* Mg₃IrAg (Cmcm, #63): r²SCAN mean atoms-in-molecules (AIM) charge on Mg 1.52 e, mean atoms-in-molecules (AIM) charge on Ir -3.12 e, mean atoms-in-molecules (AIM) charge on Ag -1.43 e
* Sr(OH)₂ (Pnma, #62), substitutional La impurity at the Sr site, in the growth limit that most favours this defect: r2SCAN with HSE06 band edges (remark: further charges may be stable) formation energy with the Fermi level at midgap 0.02 eV
* Zr₂Cr₄Ga₃N₃ (C2/c, #15): r²SCAN calculated E_g 0.00 eV
* Co₂ZnAl (Fm3̄m, #225): r²SCAN maximum atomic magnetic moment μ_max 0.70 Bohr magnetons, saturation magnetic polarisation J_s 0.00 T, magnitude of the spin polarisation P at the Fermi energy 0.00 %, ferromagnetic stabilization energy relative to the lowest competing magnetic order -17 meV per magnetic atom
* HfTa2C (Cmmm), +2% uniaxial strain along [100]: PET-MAD-S 1.6 (machine-learned potential) volume 16.2 Å³/atom
* Ca₃Mn₃(AsO₄)₄ (P2₁/c, #14): r2SCAN+U energy above hull (E_hull) 5 meV per atom, density 3.84 g/cm^3
* SnGe₄Si₇ (P3m1, #156): GGA-PBEsol minimum optical phonon frequency ω_min at the Γ point (imaginary modes negative) 38.00 cm⁻¹
* BaCa₂MgSi₂O₈ (P3̄, #147): HSE calculated minimum direct band gap 7.06 eV